{"formula": "AsGa2O8Ta", "sg": "Cmmm, No. 65", "case": "-3.6% biaxial (010) strain at constant perpendicular cell length", "xc": "DSH+SOC", "computed electronic band gap [eV]": 4.83}